Simulation summary

With PBEsol+DMFT, we obtain for Fe3V [#221] (+1% uniaxial strain along [111], other dimensions held) an electronic specific-heat coefficient γ of 51.08 mJ/(mol K²).